Computed values

* TaW2Re [F-43m, #216]: PBEsol unit cell volume 252.8 Å³, number of atoms in the cell 16
* Cs3VSe4 [Pnma, #62]: r²SCAN unit cell volume 1234 Å³, number of formula units Z 4
* AuAl [Fd-3m, #227]: PBEsol unit cell volume (16 atoms) 268.8 Å³
* LaGd3Cd12 [P-6m2, #187]: r²SCAN unit cell volume (16 atoms) 388.0 Å³
* TiTa3Si2 [Cmmm]: PBEsol unit cell volume (Z = 4) 375.6 Å³
* CoCu [Pm-3m, #221]: PET-OMat-S (machine-learned potential) unit cell volume 22.66 Å³, number of atoms in the cell 2, volume per atom 11.33 Å³
* LaGaB2O6 [R3, #146]: r2SCAN+rVV10 unit cell volume (hexagonal axes, 30 atoms) 342.5 Å³, volume per atom 11.42 Å³
* Ag [R-3m, #166]: MACE-MPA-0 (machine-learned potential) unit cell volume (hexagonal axes, 9 atoms) 162.2 Å³, volume per atom 18.03 Å³
* LaYAg [Cmcm, #63]: r²SCAN unit cell volume (12 atoms) 353.6 Å³
* Ti2Ag [I4/mmm]: MACE-MPA-0 (machine-learned potential) unit cell volume 103.3 Å³, number of formula units Z 2
* Ti2O [Pbcn]: r²SCAN unit cell volume (Z = 4) 144.6 Å³, volume per atom 12.05 Å³
* Ta3MoSe6Te2 [Pmm2, #25]: rev-vdW-DF2 unit cell volume (12 atoms) 275.5 Å³
* LaNbO4 [I41/amd, #141]: r²SCAN unit cell volume 395.3 Å³, number of atoms in the cell 24
* Y2Au5P2 [P4/mmm, #123]: r2SCAN+rVV10 unit cell volume (Z = 1) 170.7 Å³
* CaUZr22O24N16 [P1, #1]: r2SCANh unit cell volume (64 atoms) 921.6 Å³
* C2HgN2O2 [Cmce, #64]: r2SCAN+D3(BJ) unit cell volume 419.9 Å³, number of atoms in the cell 28, volume per atom 15.00 Å³